DFT results

compound & space group & system & functional & remark & heat of formation [eV per atom] & lab value \\
\hline
IrSiS & P2$_{1}$/c & - & r2SCAN & - & -0.7 & - \\
Rh$_{2}$VO$_{6}$ (rhodium vanadium oxide) & P321 & - & r2SCAN & - & -1.5 & - \\
MgVO$_{3}$ (magnesium vanadium oxide) & R$\bar{3}$ & ferromagnetic & HSE06 & - & -2.7 & - \\
NiZnGe$_{2}$O$_{6}$ & C2/c & - & r²SCAN+U & - & -1.7 & - \\
TiSiC$_{2}$ & P$\bar{4}$m2 & - & HSE06 & - & -0.1 & - \\
ZnMnWO$_{6}$ (zinc manganese tungsten oxide) & P4$_{2}$nm & - & r²SCAN+U & - & -1.9 & - \\
AgGeP & R3m & - & HSE06 & - & 0.0 & - \\
Hf$_{2}$Zn$_{2}$C (hafnium zinc carbide) & R$\bar{3}$m & - & r2SCAN & - & -0.4 & - \\
Pt$_{4}$Ti$_{4}$GeSi$_{3}$ & I$\bar{4}$2m & - & SCAN & doubtful: it includes the strain energy of another functional's geometry & -1.2 & - \\
L11 CuPt & R$\bar{3}$m & - & rSCAN & doubtful: it includes the strain energy of another functional's geometry & -0.2 & - \\
NiPt$_{2}$ intermetallic & Pm & - & r2SCAN & - & -0.1 & - \\
AlZnCo$_{4}$MoHf & P4/mmm & - & r2SCAN & - & -0.3 & - \\
Sr$_{2}$CaPt$_{7}$B$_{2}$ (strontium calcium platinum boride) & R$\bar{3}$m & - & r2SCAN & - & -0.9 & - \\
B$_{2}$SeS$_{2}$ & C2 & - & r²SCAN+rVV10 & - & -0.4 & - \\
Sc$_{2}$Hf$_{3}$TaN$_{6}$ (scandium hafnium tantalum nitride) & C2/m & - & r2SCAN & - & -1.9 & - \\
CsRb$_{2}$PuCl$_{8}$ (cesium rubidium plutonium chloride) & P2/m & - & r²SCAN+rVV10 & - & -2.0 & - \\
W2O5 & Cmcm & - & r²SCAN+U & - & -1.9 & W2O5 (phase not stated): formation enthalpy -337.9 kcal/mol, or -2.093 eV/atom (298 K) \\
BaZnS2 & Pnma & - & r²SCAN+rVV10 & - & -1.7 & - \\
CaS$_{2}$O$_{6}$ & R3 & sheet, 1-layer & rVV10 & - & -1.8 & - \\
Sc$_{4}$AsS$_{3}$ & I4/mmm & - & PET-OMAD-S (machine-learned potential) & - & -1.9 & - \\
V$_{2}$MoAu intermetallic & P4/nmm & - & BEEF-vdW & doubtful: it includes the strain energy of another functional's geometry & 0.0 & - \\
Ho$_{3}$CuSnS$_{7}$ (holmium copper tin sulfide) & P6$_{3}$ & - & r2SCAN & - & -1.7 & - \\
Zn$_{4}$Ga$_{3}$Al$_{5}$O$_{16}$ (zinc gallium aluminum oxide) & P2 & - & HSE06 & - & -2.4 & - \\
Ta$_{2}$AgPdAl$_{2}$ intermetallic & C2/m & - & r2SCAN & - & -0.2 & - \\
HoAsO & Imm2 & - & r2SCAN & - & -2.6 & - \\
As$_{8}$O$_{21}$ & C2 & NM calculation & r2SCAN & - & -1.1 & - \\
TaRhPdAg intermetallic & Pmmm & - & HSE06 & - & -0.2 & - \\
Sc$_{2}$HO & I4$_{1}$/amd & - & r2SCAN & - & -1.7 & - \\
TlMo2O5 & C2/m & - & r2SCAN & - & -1.8 & - \\
MgRhAgIn intermetallic & F$\bar{4}$3m & - & r2SCAN & - & -0.3 & - \\
Pt$_{5}$TlAs (platinum thallium arsenide) & P4/mmm & - & r2SCAN & - & -0.2 & - \\
ZrAg$_{2}$In intermetallic & Fm$\bar{3}$m & - & HSE06 & doubtful: it includes the strain energy of another functional's geometry & -0.2 & - \\